According to r²SCAN, Ti2Ag (I4/mmm) has a unit-cell volume of 512.7 Å³ and a number of atoms in the cell of 30. According to PET-OMat-S+D3(BJ) (machine-learned potential), copper indium iodide (CuInI4) (I-4) has a unit-cell volume of 437.9 Å³ and a number of formula units Z of 2.